Simulation summary

r²SCAN predicts that LaMoO4F in P2_1/c has a B0 of 70 GPa.
r2SCAN with HSE06 band edges gives an yttrium-on-indium antisite defect (Y_In) in YMgInS4 in Imma (at the allowed chemical potentials that minimize its formation energy) a defect formation energy with EF halfway between the VBM and CBM of 0.61 eV.
GGA-PBEsol predicts that a film with its surfaces parallel to the (010) planes of Ti2Nb2In (approximately 11 Å thick, indexed in the ordered unit cell, with Al on the outermost In sites) has a mean nearest-neighbor separation of 2.680 Å, a distance between the outermost atomic planes of 8.708 Å and a nearest-neighbour separation between a substitutional atom and the host film of 2.723 Å.
r²SCAN predicts that Ca2CoC in I-42d has a theoretical Eg of 0.00 eV.
r2SCAN+U gives CaCoP4O12 in C2/c (at a temperature of 300 K) a heat capacity at constant volume (Cv) of 2.05 MJ/(m³ K).
HSE06 + spin-orbit coupling gives mobile holes (h⁺) in orthorhombic Sb2O3 in Pccn a thermopower at 600 K for a doping level of 1e+18 cm⁻³ of 604 μV/K, a thermopower at 600 K for a doping level of 1e+19 cm⁻³ of 408 μV/K, a thermopower at 600 K for a doping level of 1e+20 cm⁻³ of 222 μV/K and a thermopower at 600 K for a doping level of 1e+21 cm⁻³ of 95 μV/K.
HSE predicts that C17H19ClO in P-1 has a theoretical minimum direct band gap of 5.17 eV and a theoretical band gap with SOC of 5.12 eV.
GGA-PBEsol gives Sr2CrO3H in Immm (remark: not the ground state) a net magnetic moment μ of 0.43 μ_B/atom.
r²SCAN gives HfRuZn11 in C2/m an interband contribution to ε2 at 3 eV of 18 and an interband contribution to ε2 at 5 eV of 8.7.
HSE predicts that K2Li4BiAs in Pmm2 has a heat of formation of -0.61 eV atom⁻¹.
OFR2 gives C6H2Br2N2O in P212121 (at 4 GPa) a theoretical direct band gap of 1.897 eV.
r²SCAN predicts that La2TiCuAs2O2 in P-4m2 has a B0 of 85 GPa.
r²SCAN gives Cs2Ce(PO4)2 in P-3m1 an energy spacing of the two uppermost valence bands of 0.00 eV.
r²SCAN gives SrAgAs in P6_3/mmc a linear thermal expansion coefficient αa at 300 K of 14.0 ppm/K, an αb (300 K) of 14.0 ppm/K and a linear thermal expansion coefficient along the c axis at 300 K of 18.9 ppm/K.
HSE gives a barium atom occupying a gold lattice site (Ba_Au) in K5AuP2 in P6_3/mmc (remark: further charges may be stable) a donor level (0/+1) above Ev of 1.19 eV and a donor level (0/+1) below Ec of 0.04 eV.
r²SCAN gives TlAgIrF6 in C2 an average electron effective mass of 30.00 m_e.